Calculations on the Fm-3m LiI(100)/Pca2₁ PtGeSe(010) interface with r2SCAN+rVV10 with HSE06 band edges yield a valence band offset Ev(film) − Ev(substrate) of -1.18 eV and a conduction band offset Ec(film) − Ec(substrate) of 2.89 eV.
Calculations on the R-3m RbSmO₂(10-14)/Fd-3m La₂Zr₂O₇(110) interface with r2SCAN+rVV10 with HSE06 band edges (remark: 4f levels left out) yield a valence band offset Ev(film) − Ev(substrate) of 1.09 eV and a conduction band offset Ec(film) − Ec(substrate) of 0.429 eV.
Calculations on the P-3m1 HfSe₂(0001)/P2₁/c Ag₂SiS₃(10-1) interface with r2SCAN+rVV10 with HSE06 band edges yield a valence band offset Ev(film) − Ev(substrate) of 0.240 eV and a conduction band offset Ec(film) − Ec(substrate) of -1.27 eV.
With r2SCAN+rVV10 with HSE06 band edges, we obtain for the Fd-3m Ge(111)/I4/mmm Ba₂HfS₄(001) interface a valence band offset Ev(film) − Ev(substrate) of 2.13 eV and a conduction band offset Ec(film) − Ec(substrate) of 1.18 eV.
With r2SCAN+rVV10 with HSE06 band edges, we obtain for the R-3m Sb₂Te₃(0001)/P-3c1 Mg₄Ta₂O₉(0001) interface a valence band offset Ev(film) − Ev(substrate) of 1.42 eV and a conduction band offset Ec(film) − Ec(substrate) of -4.26 eV.
Calculations on the P-4m2 InGaP₂(100) [zincblende (110)]/F-43m CdS(110) interface with r2SCAN+rVV10 with HSE06 band edges (remark: not checked against measurements) yield a valence band offset Ev(film) − Ev(substrate) of 0.97 eV and a conduction band offset Ec(film) − Ec(substrate) of 0.65 eV.
Calculations on Pnnm CaBr2(100) on P63/mmc MoS2(0001) with r2SCAN+rVV10 with HSE06 band edges yield a valence band offset Ev(film) − Ev(substrate) of -2.66 eV and a conduction band offset Ec(film) − Ec(substrate) of 1.77 eV.
Calculations on Amm2 BaTiO3(010) on Pbam Bi2Al4O9(010) with r2SCAN+rVV10 with HSE06 band edges yield a valence band offset Ev(film) − Ev(substrate) of 0.318 eV and a conduction band offset Ec(film) − Ec(substrate) of -0.0262 eV.